Simulation summary

At the r²SCAN level, KH (Fm-3m) shows a nearest-neighbour K–H distance of 2.83 Å.
According to r²SCAN, rhombohedral K2Pb(SeO4)2 (R-3m) has a nearest-neighbour Se–O distance of 1.64 Å, a nearest-neighbour K–O distance of 2.63 Å and a nearest-neighbour Pb–O distance of 2.64 Å.
At the r²SCAN level, Ag4Zn (I4/mmm) shows a nearest-neighbour Ag–Zn distance of 2.76 Å and a first-neighbor distance r(Ag–Ag) of 2.89 Å.
According to r²SCAN+rVV10, monoclinic AsN2Se2 (C2/m) has a first-neighbor distance r(N–N) of 1.09 Å and a nearest-neighbour As–Se distance of 2.60 Å.
At the r²SCAN+rVV10 level, hexagonal Ba2PtAuAs2 (P-6m2) shows a nearest-neighbour Au–As distance of 2.55 Å, a nearest-neighbour Pt–As distance of 2.55 Å and a nearest-neighbour Ba–Pt distance of 3.41 Å.
At the r²SCAN+rVV10 level, monoclinic Tl2SrUS4 (P2/m) shows a nearest-neighbour U–S distance of 2.66 Å, a nearest-neighbour Sr–S distance of 2.94 Å and a nearest-neighbour Tl–S distance of 3.15 Å.
At the r²SCAN level, tetragonal LaCeSe2F2 (P4mm) shows a nearest-neighbour Ce–F distance of 2.59 Å, a nearest-neighbour La–F distance of 2.59 Å and a nearest-neighbour Ce–Se distance of 3.06 Å.
According to r²SCAN, FeAu5 (P-62m) has a first-neighbor distance r(Au–Au) of 2.78 Å and a nearest-neighbour Fe–Au distance of 2.84 Å.
At the r²SCAN+U level, rhombohedral TlZn2PuCl8 (R-3) shows a nearest-neighbour Zn–Cl distance of 2.18 Å, a nearest-neighbour Pu–Cl distance of 2.74 Å and a nearest-neighbour Tl–Cl distance of 3.68 Å.
At the r²SCAN level, orthorhombic Gd2PuO6 (Immm) shows a nearest-neighbour Pu–O distance of 2.13 Å and a nearest-neighbour Gd–O distance of 2.32 Å.
At the r²SCAN level, hexagonal Sc3PdCu2Al3 (P-62m) shows a nearest-neighbour Pd–Al distance of 2.55 Å, a nearest-neighbour Cu–Al distance of 2.63 Å and a nearest-neighbour Sc–Cu distance of 2.77 Å.
According to r²SCAN, monoclinic Ba2Ti6O11N2 (Cm) has a nearest-neighbour Ti–O distance of 1.77 Å, a nearest-neighbour Ti–N distance of 1.90 Å and a nearest-neighbour Ba–O distance of 2.70 Å.